Formula, Symmetry, Functional, Result
RbBiO2, "C2/c, #15", SevenNet-0 (machine-learned potential), conventional cell volume (16 atoms) 368.8 Å³; volume per atom 23.05 Å³
RbAu5, "P6/mmm, #191", DFT-PBEsol, volume of the conventional unit cell (6 atoms) 127.7 Å³
Mg2SnN, "P6_3/mmc, #194", DFT-r2SCAN, volume of the conventional unit cell 134.7 Å³; number of formula units Z 2; volume per atom 16.84 Å³
Cs2NaCrCl6, "Fm-3m, #225", r2SCAN+rVV10, unit cell volume (Z = 4) 1063 Å³
Na3PS4, "P-42_1c, #114", PET-OMat-S (machine-learned potential), volume of the conventional unit cell (Z = 2) 351.1 Å³
CeB, "Cmcm, #63", DFT-r2SCAN, unit cell volume (8 atoms) 161.8 Å³; volume per atom 20.22 Å³
Cd2AsI, "I-42d, #122", SevenNet-0 (machine-learned potential), unit cell volume (Z = 4) 569.4 Å³; volume per atom 35.59 Å³
La4SnTe3, "I4/mmm, #139", r2SCAN+rVV10, cell volume V (Z = 2) 547.5 Å³